Simulation summary

r²SCAN predicts that HfNi2Si3 (hafnium nickel silicide) (I4/mmm, No. 139) has a computed band gap of 0.00 eV.
In the lab, PbVO2(SeO3)F (orthorhombic) shows a band gap of 2.69 eV. HSE06 predicts that PbVO2(SeO3)F (Pbca) has a computed band gap of 4.29 eV.
HISS predicts that BaSrAsI (R3m, No. 160) (on the lattice of BaSrSbI) has a computed band gap of 2.42 eV.
HSE06 gives graftonite-type manganese(II) phosphate a computed band gap of 4.28 eV.
BEEF-vdW predicts that the (1 1 1) face of La-Ni-Ga compound La2NiGa6 (Fm-3m, No. 225) (10.2 Å film) has a computed band gap of 0.00 eV.
HSE06 gives NaAl5Ti2O12 (sodium aluminum titanium oxide) (Pbam, No. 55) a computed band gap of 4.50 eV.
HSE06 predicts that LuAg2ScO4 (lutetium silver scandium oxide) (P-3m1, No. 164) has a computed band gap of 3.54 eV.
GW (G0W0@r2SCAN) predicts that K2Ba5Mg3H18 (potassium barium magnesium hydride) (R-3m, No. 166) (start: r²SCAN) has a computed band gap of 3.50 eV.
PBEsol+DMFT gives MnCo2Al (Fm-3m) (-0.75% biaxial strain in the (001) plane) a computed band gap of 0.00 eV.
r²SCAN predicts that Zr9S2 (zirconium sulfide) (I41/amd, No. 141) has a computed band gap of 0.00 eV.
HSE06 gives Zn2VO3(PO4) (Cm, No. 8) a computed band gap of 3.92 eV.
GW (G0W0@r2SCAN) gives Sr2NF (Fd-3m) a computed band gap of 2.83 eV.